First-principles data

[PBE0] low-temperature argyrodite Ag8SnSe6 (remark: it relaxed far from the starting structure): volume of the unit cell = 708.6 Å³, number of atoms in the cell = 30
[r²SCAN+rVV10] UPtSn (F-43m): volume of the unit cell = 292.2 Å³, number of formula units Z = 4
[DFT-r2SCAN] BeZn3S4 (Fmm2): volume of the unit cell (Z = 4) = 580.7 Å³
[DFT-PBEsol] CsAuBr2 (C2/m): volume of the unit cell = 433.5 Å³, number of formula units Z = 2
[DFT-PBEsol] K2BiSbF12 (Cmmm): volume of the unit cell (Z = 2) = 554.9 Å³
[DFT-PBEsol] La2Ru2Si2O (P-4m2): volume of the unit cell = 131.5 Å³, number of formula units Z = 1
[HSE06+D3(BJ)] OsOCl2 (Immm): volume of the unit cell = 143.7 Å³, number of formula units Z = 2
[AM05] Tl2MgGeS4 (I-42m): volume of the unit cell (Z = 2) = 385.4 Å³, volume per atom = 24.09 Å³
[DFT (LDA)] Co2PtAl3 (P4/mmm): volume of the unit cell (Z = 1) = 72.03 Å³
[DFT-r2SCAN] monoclinic Gd2MoO6: volume of the unit cell (Z = 8) = 952.6 Å³
[PBE+D3] LiMg2Zn (Fm-3m): volume of the unit cell (Z = 4) = 279.9 Å³
[DFT-r2SCAN] Ag2Nb2(P2O7)3 (P6_3/m): volume of the unit cell = 913.9 Å³, number of atoms in the cell = 62, volume per atom = 14.74 Å³